First-principles data

Q: What does HSE06 give for a (001)-oriented monoclinic gadolinium yttrium oxide Gd₁₁Y₅O₂₄ surface [C2] (outermost layer GdO₃, subsurface GdY, from the bulk band edges)?
A: The surface ionization energy is 5.6 eV.

Q: What does HSE06 give for an atomically thin sheet of Pt₃TeS₅ (remark: doubtful)?
A: The ionization energy is 5.8 eV.

Task: estimate the r2SCAN+rVV10 result for a (11̄0)-oriented triclinic CuC₂NH₂Br surface [P1̄] (outermost layer H, subsurface H, from the bulk band edges).
Answer: surface ionization energy 4.7 eV

Q: What does r2SCAN+rVV10 give for a (0001)-oriented α-Al₂O₃ surface?
A: The surface ionization energy is 6.6 eV.

Q: What does HSE06 give for the (010) surface of RbH2PO3 [P21/c] (ending in half a plane of H over O (out of H2O), RbO, P, O, 2 H (out of H2O), O, half a plane of H and RbO, from the bulk band edges)?
A: The surface ionization energy is 7.2 eV.

Task: estimate the r²SCAN result for a (101̄0)-oriented trigonal barium zinc oxide BaZnO₂ surface [P3₁21] (outermost layer O, subsurface Ba, from the bulk band edges).
Answer: surface ionization energy 4.5 eV

Task: estimate the HSE06 result for a (001)-oriented orthorhombic hafnium zirconium nitride Hf₂ZrN₄ surface [Cmcm] (outermost layer half a layer of ZrN, subsurface N, from the bulk band edges).
Answer: surface ionization energy 5.5 eV

Q: What does HSE06 give for a (010)-oriented orthorhombic rubidium sulfide Rb₂S₃ surface [Cmc2₁] (outermost layer S, subsurface 2 S, from the bulk band edges)?
A: The surface ionization energy is 5.2 eV.

Q: What does r²SCAN give for a (001)-oriented α-PbO2-type ZnF₂ surface (outermost layer F, subsurface Zn, from the bulk band edges)?
A: The surface ionization energy is 8.8 eV.

Q: What does HSE06 give for a (001)-oriented double perovskite Ca₂NiWO₆ surface (outermost layer half a layer of Ca₂O₂, subsurface 2 O, from the bulk band edges)?
A: The surface ionization energy is 5.0 eV.

Task: estimate the r²SCAN result for a (110)-oriented cubic FeSe₂ surface (outermost layer half a layer of Se, subsurface FeSe and Se, from the bulk band edges).
Answer: surface ionization energy 5.4 eV

Task: estimate the r²SCAN result for a (110)-oriented tetragonal strontium cobalt nitride Sr₅Co₂N₄ surface [P4/ncc] (outermost layer half a layer of Sr, subsurface CoN₂, from the bulk band edges).
Answer: surface ionization energy 3.1 eV

Task: estimate the HSE06 result for a (101)-oriented tetragonal lithium beryllium arsenide LiBeAs surface [P4/nmm] (outermost layer Li, subsurface Be, from the bulk band edges).
Answer: surface ionization energy 3.6 eV

Task: estimate the r2SCAN+rVV10 result for a (100)-oriented orthorhombic calcium aluminum antimonide Ca₃AlSb₃ surface [Pnma] (outermost layer Sb, subsurface Ca, from the bulk band edges).
Answer: surface ionization energy 3.7 eV

Q: What does HSE06 give for a (110)-oriented tetragonal Cu₂MgGeTe₄ surface [I4̄2m] (outermost layer MgGeTe₂, subsurface Te, from the bulk band edges)?
A: The surface ionization energy is 5.5 eV.

Q: What does r²SCAN give for a (021)-oriented γ0-Li₂ZnSiO₄ surface (outermost layer 2 Li, subsurface 2 O, from the bulk band edges)?
A: The surface ionization energy is 6.5 eV.